Formula  Symmetry  Method  Result
GaAl2N3  Cc  r2SCAN meta-GGA  E_f -1.29 eV/atom
AgReCl6  R-3  r2SCAN meta-GGA  μ_0M_s 0.12 T; degree of spin polarisation at the Fermi energy 100 %
NaBiCd4O4(BO3)2  Pnma, No. 62  r2SCAN meta-GGA  incompressibility 117 GPa
Ba2ZnSbO6  R-3m  r2SCAN meta-GGA  phonon band center 279 cm^-1; Debye temperature θD from the average phonon frequency 535 K; widest phononic band gap 76 cm^-1; zero-point energy correction 51.9 meV atom⁻¹; cv at 298 K 0.373 J g⁻¹ K⁻¹